{"compound": "BaZnF4", "space_group": "Cmc21", "method": "r2SCANh", "remark": "of the electrons alone, at long wavelengths", "refractive index": 1.53, "birefringence Δn": 0.0302, "measured": "refractive index 1.5155 (single crystal, middle principal value, along polar a axis (A21am setting))"}
{"compound": "2H-WSe₂", "system": "complex formed by a Ta dopant on a W site and a vacancy on the W sublattice", "method": "DFT-HSE06", "remark": "Ta_W–v_W(-3) may not be converged; another spin is within 0.1 eV", "net spin moment at charge -3 [μB]": 0}